DFT results

* monoclinic Ce2TaNbN6 in P21/c: r2SCAN ΔH_f -1.48 eV/atom